Computed values

- BiCaI6K in No. 149: GGA-PBEsol cell volume 405.3 Å³, number of formula units Z 1, volume per atom 45.04 Å³
- Mo2SSe2Te in No. 8: PBE+D3(BJ) cell volume 483.1 Å³, number of formula units Z 4, volume per atom 20.13 Å³
- AlCuMoNi in No. 216: EAM (force field) cell volume (16 atoms) 224.6 Å³
- BaFe2O6Zr in No. 123: r2SCAN meta-GGA cell volume (Z = 1) 113.8 Å³
- MnNb2O9Sr3 in No. 164: r2SCAN+U cell volume 199.3 Å³, number of atoms in the cell 15
- AlBNa2O4 in No. 82: HSE06 hybrid DFT cell volume 165.4 Å³, number of atoms in the cell 16, volume per atom 10.34 Å³
- ordered Hg0.2Zn0.8Te in No. 156: DFT-LDA cell volume 572.1 Å³, number of atoms in the cell 20, volume per atom 28.60 Å³
- MgHgS2 in I-42d: HSEsol cell volume (16 atoms) 377.1 Å³
- ordered BeCl1.5I0.5 in No. 8: PET-MAD-S 1.6+D3(BJ) (machine-learned potential) cell volume 310.2 Å³, number of atoms in the cell 12
- Fe6Ga2Al in C2/m: r2SCAN meta-GGA cell volume 450.0 Å³, number of formula units Z 4
- HgZn2S2Se in Imm2: r2SCAN meta-GGA cell volume 270.9 Å³, number of formula units Z 2
- N3TaTh in No. 167: r2SCAN meta-GGA cell volume (hexagonal axes, 30 atoms) 393.0 Å³, volume per atom 13.10 Å³